DFT results

1. BaLaTe<sub>2</sub> (R-3m, No. 166): rMS-RPBEl density of electronic states g(E) within roughly 0.2 eV on either side of the Fermi level 0.515 states/eV per atom, mean carrier speed at the Fermi energy 4.955 10⁵ m/s
2. Mn<sub>2</sub>AlGe (I4mm, No. 107), +2% uniaxial strain along [110]: DFT-HSE06 (remark: doubtful: the average over energy may be far from the value at the Fermi level itself, and can even change the other way) density of electronic states g(E) within roughly 0.2 eV on either side of the Fermi level 0.246 states/eV per atom
3. In2NBi (P4/nmm), on the lattice of La2NBi: DFT-HSE06 density of electronic states g(E) within roughly 0.2 eV on either side of the Fermi level 0.540 states/eV per atom
4. TiRuGa (Imma, No. 74), on the lattice of ScRuGa: r2SCAN-L density of electronic states g(E) within roughly 0.2 eV on either side of the Fermi level 1.193 states/eV per atom
5. TiNbMo<sub>4</sub>Ru<sub>2</sub> (10-10) surface (R-3m, No. 166), 3.8 Å film: HSE12s density of electronic states g(E) within roughly 0.2 eV on either side of the Fermi level 0.636 states/eV per atom
6. BaCu<sub>2</sub>Si (11-20) surface (P6<sub>3</sub>/mmc, No. 194), 10.3 Å film: DFT-PBEsol (remark: doubtful) density of electronic states g(E) within roughly 0.2 eV on either side of the Fermi level 0.375 states/eV per atom
7. LaMnTiSi<sub>2</sub> (I-4m2, No. 119): DFT-PBEsol density of electronic states g(E) within roughly 0.2 eV on either side of the Fermi level 0.587 states/eV per atom, electron spin polarization in an energy window around E<sub>F</sub> -52.84 %, largest atomic spin magnetic moment 2.068 μB, magnetocrystalline anisotropy energy (MAE, easy axis positive) 0.018 meV per atom, K<sub>u</sub> 0.161 MJ/m³, m<sub>L</sub> (most magnetic element) 0.025 μB
8. VNi (P21/m), -0.8% uniaxial strain along [010]: DFT-HSE06 density of electronic states g(E) within roughly 0.2 eV on either side of the Fermi level 0.780 states/eV per atom, mean carrier speed at the Fermi energy 3.777 10⁵ m/s, strain-induced change in total energy 0.725 meV per atom, uniaxial stress σ (positive in tension) -2.526 GPa
9. Ca<sub>4</sub>SnP (101) surface (P4/mmm, No. 123), 16.4 Å film: DFT (LDA) density of electronic states g(E) within roughly 0.2 eV on either side of the Fermi level 0.439 states/eV per atom
10. Nb<sub>2</sub>WMo<sub>4</sub> (Fmm2, No. 42), at 4 GPa: DFT (LDA) density of electronic states g(E) within roughly 0.2 eV on either side of the Fermi level 0.552 states/eV per atom
11. Ag2HgGeSe4 (I-42m), on the lattice of K2HgGeSe4: DFT-PBEsol density of electronic states g(E) within roughly 0.2 eV on either side of the Fermi level 0.296 states/eV per atom
12. Ti<sub>4</sub>RuAu (P4/mmm, No. 123), +1.2% uniaxial strain along [001]: MS-PBEl density of electronic states g(E) within roughly 0.2 eV on either side of the Fermi level 0.569 states/eV per atom
13. La<sub>2</sub>FeIr<sub>4</sub>Sn<sub>3</sub> (P-4m2, No. 115): DFT-r2SCAN density of electronic states g(E) within roughly 0.2 eV on either side of the Fermi level 0.727 states/eV per atom, electron spin polarization in an energy window around E<sub>F</sub> -34.04 %, isotropic shear modulus μ (Hill approximation) 35.33 GPa, Hill Young's modulus E<sub>H</sub> 97.67 GPa, elastic constant C<sub>11</sub> 172.3 GPa, elastic constant C<sub>12</sub> 115.8 GPa
14. rutile ruthenium dioxide, +6.75% shear strain between [100] and [001]: DFT-PBEsol density of electronic states g(E) within roughly 0.2 eV on either side of the Fermi level 0.593 states/eV per atom, strain-induced change in total energy 16.87 meV per atom, τ 7.788 GPa
15. SrIrPdGa<sub>2</sub> (100) surface (P4/nmm, No. 129), 8.7 Å film: DFT (LDA) (remark: doubtful) density of electronic states g(E) within roughly 0.2 eV on either side of the Fermi level 0.461 states/eV per atom
16. NbPtS<sub>2</sub>Se<sub>2</sub> (R3m, No. 160), at 3 GPa: DFT (LDA) density of electronic states g(E) within roughly 0.2 eV on either side of the Fermi level 0.491 states/eV per atom